Simulation summary

When TlKBr4 in Pnna is calculated with r2SCAN+rVV10, the Cv(50 K) is 92.4 J/(mol K), the Cv(100 K) is 126.0 J/(mol K), the Cv(200 K) is 142.8 J/(mol K), the Cv(298 K) is 146.4 J/(mol K), the Cv(600 K) is 148.8 J/(mol K) and the Cv(1000 K) is 149.4 J/(mol K).

We ran r2SCAN+U on MnAg3F7 in Cm and found that its Cv(50 K) is 79 J/(mol K), its Cv(100 K) is 152 J/(mol K), its Cv(200 K) is 220 J/(mol K), its Cv(298 K) is 245 J/(mol K), its Cv(600 K) is 266 J/(mol K) and its Cv(1000 K) is 272 J/(mol K).